First-principles data

2D heterostructure PtSeTe/WSeS by r²SCAN+rVV10 => areal binding energy 15.97 meV/Å^2, interlayer distance 3.628 Å, interface dipole barrier -0.107 eV
Au<sub>2</sub>PtMg<sub>3</sub>Y<sub>3</sub> in P-62m by DFT-r2SCAN => lightness in the CIE L*a*b* color space 83, CIE 1976 a* coordinate -5, b* coordinate in CIELAB colour space 6, chroma in the CIE L*a*b* colour space 8
Ce4As3 in I-43d by r²SCAN+rVV10 => J<sub>s</sub> 0.42 T, spin polarization P at the Fermi energy 8 %
Al2PSb in Pmc21 by DFT-HSE06 => ΔH<sub>f</sub> -0.45 eV atom⁻¹
alpha-GaN, nitrogen–indium complex (N<sub>i</sub>–In<sub>Ga</sub>) by DFT-HSE06 (remark: In_Ga–N_i(-1) is lower with its parts further apart; shallow levels aren't counted) => lowest stable charge state q<sub>min</sub> -1 e
VRhPtZn in P4mm by DFT-r2SCAN => electric field gradient (EFG) V<sub>zz</sub> at zinc nuclei -0.98 ×10²¹ V/m², EFG asymmetry parameter η at the Zn site 0.00, Zn NQCC (absolute value) 2.88 MHz, Zn NQR frequency ν<sub>NQR</sub> (highest line) 0.864 MHz
TaAl4 in R-3m by MACE-MPA-0 (machine-learned potential) => ΔH<sub>f</sub> -0.06 eV atom⁻¹
NbTa<sub>3</sub>C<sub>4</sub> in Cmmm by DFT-r2SCAN => Fermi-level DOS including spin-orbit effects 0.31 per eV per atom, E<sub>coh</sub> (SOC) 8.09 eV atom⁻¹
sulvanite-type TaCu<sub>3</sub>S<sub>4</sub> in P-43m, (100) surface by DFT-r2SCAN (remark: may be polar) => E<sub>surf</sub> 0.71 J m-2
LiAlSe2 in Pna21, at 300 K by DFT-r2SCAN => phonon thermal conductivity in the a direction inside one 100 nm grain 4.3 W/mK, κ<sub>L</sub> along b in a single 100 nm grain 3.6 W/mK, lattice thermal conductivity κ<sub>L</sub> of an individual 100 nm crystallite along the c axis 4.4 W/mK
Hf<sub>2</sub>O in P-31m by r²SCAN, from the Fermi surface => ⟨ħω_p⟩ 2.63 eV
Cd2Be3Te5 in I-4m2 by PET-OMat-S (machine-learned potential) => stiffness matrix element C44 27.92 GPa, Poisson's ratio (Voigt–Reuss–Hill average) 0.289, polycrystalline longitudinal sound velocity 3.815 km/s, transverse elastic wave velocity in the polycrystal 2.079 km/s, Θ<sub>D</sub> (elastic) 228.4 K